* Cu3CoCa2Ge4 [No. 115]: r2SCAN meta-GGA elastic constant (C11) 137 GPa, elastic constant (C12) 45.6 GPa, elastic constant (C13) 66.3 GPa, elastic constant (C33) 139 GPa, elastic constant (C44) 41.6 GPa, elastic constant (C66) 44.0 GPa
* HfPd12Sn3 [P4/mmm]: r2SCAN meta-GGA reflectance (450 nm) 61 %, reflectance (550 nm) 64 %, reflectance (633 nm) 65 %, reflectance (650 nm) 65 %
* HfSSe [P21/m]: r²SCAN+rVV10 (remark: without LO-TO splitting) highest zone-center phonon frequency 313 cm⁻¹
* Dy4Co3Ga16 [P4/mmm]: r2SCAN meta-GGA mean interband ε2 from 800 to 2500 nm 36